* STeV (R-3m): r²SCAN+rVV10 nearest neighbours (V–S) 2.34 Å, nearest neighbours (V–Te) 2.77 Å
* AlMn2Ru (F-43m): r²SCAN net moment 0.0 μB per atom
* amorphous 61.5HfO2–18.3Al2O3–20.1SiO2 (mol%): r²SCAN+rVV10 (remark: a learned potential made the glass; this method failed its lab check; its conductivities tend to be low) Allen-Feldman thermal conductivity (100 K) 0.361 W/(m K), Allen-Feldman thermal conductivity (150 K) 0.517 W/(m K), Allen-Feldman thermal conductivity (200 K) 0.638 W/(m K), Allen-Feldman thermal conductivity (250 K) 0.728 W/(m K), Allen-Feldman thermal conductivity (400 K) 0.880 W/(m K), Allen-Feldman thermal conductivity (500 K) 0.930 W/(m K)
* Ge2NiO6Zn (C2/c): r²SCAN+U bulk modulus 125 GPa